DFT results

monoclinic LaAuOSe (space group P21)
functional: r2SCAN+rVV10
cell volume: 350.6 Å³
number of formula units Z: 4

tetragonal W5Ge2B (space group I4/mcm)
functional: r2SCAN
cell volume: 449.6 Å³
number of atoms in the cell: 32